{"compound": "Be3CdS3Se", "space_group": "R3m", "method": "GGA-PBEsol", "unit cell volume (hexagonal axes) [Å³]": 409.9, "number of formula units Z": 3}
{"compound": "WCu2O5", "space_group": "P-1", "method": "r²SCAN", "unit cell volume [Å³]": 182.6, "number of formula units Z": 2, "volume per atom [Å³]": 11.41}
{"compound": "Ca3P", "space_group": "Pnma", "method": "r2SCAN+rVV10", "unit cell volume (16 atoms) [Å³]": 488.2, "volume per atom [Å³]": 30.51}
{"compound": "Au3Y2Ca", "space_group": "P4/mmm", "method": "GGA-PBEsol", "unit cell volume (Z = 1) [Å³]": 135.9, "volume per atom [Å³]": 22.65}
{"compound": "Cr4FeMgO8", "space_group": "F-43m", "method": "HSE", "unit cell volume [Å³]": 581.8, "number of atoms in the cell": 56}
{"compound": "Ca2O2Cl2", "space_group": "P-3m1", "method": "r2SCAN+rVV10", "unit cell volume (6 atoms) [Å³]": 119.7}
{"compound": "Fe2In3GaSe8", "space_group": "C2", "method": "GGA-PBEsol", "unit cell volume [Å³]": 722.9, "number of atoms in the cell": 28, "volume per atom [Å³]": 25.82}
{"compound": "Mg6NAsBi2", "space_group": "Fm-3m", "method": "GGA-PBEsol", "unit cell volume (Z = 4) [Å³]": 818.1}
{"compound": "AgHg2InSe4", "space_group": "Cm", "method": "GGA-PBE", "unit cell volume (Z = 2) [Å³]": 478.2}
{"compound": "Zn6CoSr", "space_group": "P4/mmm", "method": "GGA-PBEsol", "unit cell volume [Å³]": 139.3, "number of formula units Z": 1, "volume per atom [Å³]": 17.42}
{"compound": "SnNiAg2", "space_group": "Pm", "method": "SevenNet-0 (machine-learned potential)", "unit cell volume [Å³]": 140.2, "number of formula units Z": 2, "volume per atom [Å³]": 17.52}
{"compound": "AlScYLaO6", "space_group": "P21", "method": "HSE", "unit cell volume [Å³]": 232.6, "number of formula units Z": 2}